DFT results

When Zn2SeS [P3m1] is calculated with r2SCAN meta-GGA, the phonon entropy S$_{ph}$(50 K) is 14.8 J/(mol K), the phonon entropy S$_{ph}$(100 K) is 44.4 J/(mol K), the phonon entropy S$_{ph}$(200 K) is 95.2 J/(mol K), the phonon entropy S$_{ph}$(298 K) is 130.8 J/(mol K), the phonon entropy S$_{ph}$(600 K) is 198.0 J/(mol K) and the phonon entropy S$_{ph}$(1000 K) is 248.0 J/(mol K).

When a (110)-oriented CrTaC$_{2}$ surface [P4/mmm, no. 123] (thickness t = 8.6 Å) is calculated with PBEsol+DMFT, the electronic specific heat coefficient C$_{el}$/T is 17.624 mJ/(mol K²).

When La6MgZn3 [P21/m] is calculated with r2SCAN meta-GGA, the convex hull distance ΔE$_{hull}$ is 33 meV atom⁻¹, the E$_{coh}$ is 3.18 eV per atom, the DOS(E$_{F}$) is 0.94 per eV per atom, the unrenormalized Sommerfeld coefficient γ$_{0}$ is 22.1 mJ/(mol K²) and the mass density is 6.03 g cm⁻³.

When YMnGe [Pnma] is calculated with r2SCAN meta-GGA, the phonon entropy S$_{ph}$(50 K) is 8.4 J/(mol K), the phonon entropy S$_{ph}$(100 K) is 33.3 J/(mol K), the phonon entropy S$_{ph}$(200 K) is 75.0 J/(mol K), the phonon entropy S$_{ph}$(298 K) is 102.9 J/(mol K), the phonon entropy S$_{ph}$(600 K) is 153.9 J/(mol K) and the phonon entropy S$_{ph}$(1000 K) is 191.7 J/(mol K).

We ran PBEsol+DMFT on V$_{2}$AlO [P6$_{3}$/mmc, no. 194] and found that its electronic specific heat coefficient C$_{el}$/T is 9.172 mJ/(mol K²).

We ran r2SCAN meta-GGA on La$_{3}$Pd$_{2}$Cu [P4/mmm, no. 123] and found that its convex hull distance ΔE$_{hull}$ is 72 meV atom⁻¹, its E$_{coh}$ is 4.53 eV per atom, its DOS(E$_{F}$) is 0.73 per eV per atom, its unrenormalized Sommerfeld coefficient γ$_{0}$ is 10.26 mJ/(mol K²) and its mass density is 7.81 g cm⁻³.

We ran PET-OMat, harmonic, at constant volume, on a structure that the potential relaxed and DFT didn't on Nb$_{2}$SeS$_{2}$ [C222$_{1}$, no. 20] and found that its harmonic phonon heat capacity at 298 K calculated with a machine-learned potential is 111.0 J/(mol K).

When Er5Sb3 [P63/mcm] is calculated with r²SCAN+rVV10, the isochoric heat capacity C$_{V}$ at T = 50 K is 99.2 J/(mol K), the isochoric heat capacity C$_{V}$ at T = 100 K is 162.4 J/(mol K), the isochoric heat capacity C$_{V}$ at T = 200 K is 188.8 J/(mol K), the isochoric heat capacity C$_{V}$ at T = 298 K is 194.4 J/(mol K), the isochoric heat capacity C$_{V}$ at T = 600 K is 198.4 J/(mol K) and the isochoric heat capacity C$_{V}$ at T = 1000 K is 199.2 J/(mol K).

We ran r2SCAN meta-GGA on NaBa$_{3}$RhO$_{6}$ [R$\bar{3}$c, no. 167] and found that its convex hull distance ΔE$_{hull}$ is 0.0 meV atom⁻¹, its E$_{coh}$ is 4.90 eV per atom, its DOS(E$_{F}$) is 0.13 per eV per atom, its unrenormalized Sommerfeld coefficient γ$_{0}$ is 3.3 mJ/(mol K²) and its mass density is 6.00 g cm⁻³.

We ran PBEsol+DMFT on LaNiGaSi [Cmcm, no. 63] and found that its electronic specific heat coefficient C$_{el}$/T is 5.260 mJ/(mol K²).

We ran r2SCAN meta-GGA on YAuSb [P6$_{3}$/mmc, no. 194] and found that its convex hull distance ΔE$_{hull}$ is 12 meV atom⁻¹, its E$_{coh}$ is 4.35 eV per atom, its DOS(E$_{F}$) is 0.04 per eV per atom, its unrenormalized Sommerfeld coefficient γ$_{0}$ is 0.27 mJ/(mol K²), its mass density is 9.17 g cm⁻³ and its E$_{form}$ (SOC) is -0.998 eV per atom.

We ran PBEsol+DMFT on Cu$_{3}$Pb$_{3}$Se$_{5}$Te [P3m1, no. 156] and found that its electronic specific heat coefficient C$_{el}$/T is 15.77 mJ/(mol K²).